Calculated properties

Formula	Symmetry	System	Theory	Remark	Result
Ag2Zn3Tl3	R32	-	HSE06	-	N(E) within ~0.2 eV of E_F 0.226 states/eV per atom
Ba2Ni2In	R-3m	at p = 2 GPa	HSE06	-	N(E) within ~0.2 eV of E_F 0.813 states/eV per atom
FeB2	Pmmn	-	LDA	-	N(E) within ~0.2 eV of E_F 0.294 states/eV per atom
Sc2B	P-3m1	-	r²SCAN+D3(BJ)	-	N(E) within ~0.2 eV of E_F 0.823 states/eV per atom; ⟨v_F⟩ 2.442 10⁵ m/s
Au3AgIn3Sb2	I-4m2	(110) in-plane biaxial strain of -3%, no out-of-plane cell relaxation	r2SCAN	-	N(E) within ~0.2 eV of E_F 0.254 states/eV per atom; strain energy per atom 23.71 meV per atom; average in-plane stress (σ_xx + σ_yy)/2 (tensile > 0) -5.745 GPa
Co8N	Fm-3m	(111) surface, 8.2 Å film	PBEsol	-	N(E) within ~0.2 eV of E_F 1.029 states/eV per atom; spin polarization around the Fermi energy -45.47 %; largest local spin magnetic moment μ_spin 1.988 μ_B
Ag3Ga2	-	film, in (0001) orientation,, thickness of about 11 Å, with substitution of the outermost Ga by Sn	HSE06	doubtful: the cells may differ in a second way, such as a distortion that only some of them made, so their differences needn't come from the stated change	N(E) within ~0.2 eV of E_F 0.317 states/eV per atom
Cu3CS4	I-42m	+1% uniaxial strain along [001]	HISS	doubtful: the average over energy may be far from the value at the Fermi level itself, and can even change the other way	N(E) within ~0.2 eV of E_F 0.548 states/eV per atom
FePd4	I4/m	-	optPBE-vdW	-	N(E) within ~0.2 eV of E_F 1.047 states/eV per atom; spin polarization around the Fermi energy -51.34 %; largest local spin magnetic moment μ_spin 3.192 μ_B
A15 Nb3In	-	at p = 12 GPa	HSE06	doubtful: differences from other cells or methods may come from unequal k-meshes, smearings or other settings	N(E) within ~0.2 eV of E_F 1.163 states/eV per atom
TiPtCuAl	F-43m	(110) surface, 8.6 Å thick film	r2SCAN	-	N(E) within ~0.2 eV of E_F 0.527 states/eV per atom
MgRuAs	P4/nmm	-	r2SCAN	-	N(E) within ~0.2 eV of E_F 0.547 states/eV per atom; unscreened plasma energy averaged over polarisation directions 3.864 eV; bare in-plane plasma frequency ω_p,ab 4.429 eV; ω_p ∥ c 2.357 eV; (ρλ)_avg over directions 13.79 10⁻¹⁶ Ω m²; in-plane ρ_0 × λ (⊥ c) 10.66 10⁻¹⁶ Ω m²
Au2Te2Se	C2/m	-	PBEsol	-	N(E) within ~0.2 eV of E_F 0.478 states/eV per atom; G_Hill 27.59 GPa; polycrystalline Young's modulus (Hill) 75.06 GPa; VRH Poisson's ratio 0.360; aggregate compressional wave velocity V_P 3.469 km s⁻¹; transverse elastic wave velocity in the polycrystal 1.620 km s⁻¹
TaAl2	Cmcm	-	TM	-	N(E) within ~0.2 eV of E_F 0.328 states/eV per atom
ScNi4Cu	F-43m	-	LDA	-	N(E) within ~0.2 eV of E_F 1.001 states/eV per atom
W2V2CN3	Cmmm	-	LDA	-	N(E) within ~0.2 eV of E_F 0.721 states/eV per atom